First-principles data

| Compound | Space group | Theory | Remark | Result |
|---|---|---|---|---|
| CaFeNiSi2 | F222 | SevenNet-0 (machine-learned potential) | - | unit cell volume 919.6 Å³; number of atoms in the cell 60 |
| KLaHf2S6 | C2/m | r2SCAN meta-GGA | - | unit cell volume (Z = 2) 601.2 Å³ |
| Cu2MgO4 | I41/a | r2SCAN meta-GGA | - | unit cell volume (28 atoms) 268.5 Å³ |
| ordered Sr2Ir2Al0.5Ga0.5Si | I4mm | HSE06 hybrid DFT | - | unit cell volume (24 atoms) 565.0 Å³ |
| Mg2PtAg | P4/mmm | MACE-MPA-0 (machine-learned potential) | - | unit cell volume 68.81 Å³; number of atoms in the cell 4 |
| LaAgSi2 | Cmcm | HSE12s | - | unit cell volume (16 atoms) 326.7 Å³ |
| Ba4Ag2Au5 | P2/m | r2SCAN meta-GGA | - | unit cell volume 331.3 Å³; number of formula units Z 1 |
| Y2IrNi | Fm-3m | DFT (PBEsol) | - | unit cell volume 304.7 Å³; number of formula units Z 4 |
| GaAsSSe3 | P1 | DFT-LDA | doubtful: it relaxed to a cell whose proportions differ from the given one's by over 8% | unit cell volume 143.1 Å³; number of atoms in the cell 6 |
| RhPdZnGe | P4mm | r²SCAN+D3(BJ)-ATM | - | unit cell volume (4 atoms) 56.09 Å³ |
| BaMgAs2O7 | P21/c | r²SCAN+rVV10 | - | unit cell volume 638.0 Å³; number of formula units Z 4; volume per atom 14.50 Å³ |
| K4Pd2S5O | Cm | r2SCAN meta-GGA | - | unit cell volume (24 atoms) 520.8 Å³ |